DFT results

At the r²SCAN level, tetragonal FePdAgAu (space group P4mm, tetragonal) shows an absorption cross section per unit volume of a small sphere in water from 400 to 700 nm of 18 μm²/μm³ and an absorption cross section per unit volume of a small sphere in water from 700 to 1350 nm of 4.3 μm²/μm³.

At the r²SCAN level, orthorhombic Sc$_5$HfAu$_6$ (space group Immm, orthorhombic) shows an absorption cross section per unit volume of a small sphere in water from 400 to 700 nm of 23 μm²/μm³ and an absorption cross section per unit volume of a small sphere in water from 700 to 1350 nm of 9.7 μm²/μm³.

At the r²SCAN level, tetragonal Mn$_4$Ir$_2$GaSi (space group P$\bar{4}$m2, tetragonal) shows an absorption cross section per unit volume of a small sphere in water from 400 to 700 nm of 9.9 μm²/μm³ and an absorption cross section per unit volume of a small sphere in water from 700 to 1350 nm of 3.6 μm²/μm³.

At the r²SCAN level, monoclinic La$_2$Ir$_2$Zn (space group C2/c, monoclinic) shows an absorption cross section per unit volume of a small sphere in water from 400 to 700 nm of 13 μm²/μm³ and an absorption cross section per unit volume of a small sphere in water from 700 to 1350 nm of 4.9 μm²/μm³.

According to r²SCAN, orthorhombic Sr$_3$Zn$_4$Ga$_4$ (space group Immm, orthorhombic) has an absorption cross section per unit volume of a small sphere in water from 400 to 700 nm of 23 μm²/μm³ and an absorption cross section per unit volume of a small sphere in water from 700 to 1350 nm of 7.3 μm²/μm³.

At the r²SCAN level, Zr8Co2Pt (space group C2/m) shows an absorption cross section per unit volume of a small sphere in water from 400 to 700 nm of 12 μm²/μm³ and an absorption cross section per unit volume of a small sphere in water from 700 to 1350 nm of 4.0 μm²/μm³.

At the r²SCAN level, monoclinic Sc$_6$TeSe$_5$ (space group C2/m, monoclinic) shows an absorption cross section per unit volume of a small sphere in water from 400 to 700 nm of 31 μm²/μm³ and an absorption cross section per unit volume of a small sphere in water from 700 to 1350 nm of 11 μm²/μm³.

According to r²SCAN, orthorhombic VRh$_6$Pt$_5$ (space group Cmmm, orthorhombic) has an absorption cross section per unit volume of a small sphere in water from 400 to 700 nm of 7.2 μm²/μm³ and an absorption cross section per unit volume of a small sphere in water from 700 to 1350 nm of 1.8 μm²/μm³.

According to r²SCAN, monoclinic La$_4$AuO$_7$ (space group C2/m, monoclinic) has an absorption cross section per unit volume of a small sphere in water from 400 to 700 nm of 1.7 μm²/μm³ and an absorption cross section per unit volume of a small sphere in water from 700 to 1350 nm of 12 μm²/μm³.

According to r²SCAN, BaNiPdGa (space group R3m) has an absorption cross section per unit volume of a small sphere in water from 400 to 700 nm of 25 μm²/μm³ and an absorption cross section per unit volume of a small sphere in water from 700 to 1350 nm of 7.1 μm²/μm³.

According to r²SCAN, orthorhombic Pd$_5$Zn$_2$Al (space group Pbam, orthorhombic) has an absorption cross section per unit volume of a small sphere in water from 400 to 700 nm of 20 μm²/μm³ and an absorption cross section per unit volume of a small sphere in water from 700 to 1350 nm of 3.5 μm²/μm³.

According to r²SCAN+rVV10, SbN2Se2 (space group C2/m) has an absorption cross section per unit volume of a small sphere in water from 400 to 700 nm of 4.9 μm²/μm³ and an absorption cross section per unit volume of a small sphere in water from 700 to 1350 nm of 3.4 μm²/μm³.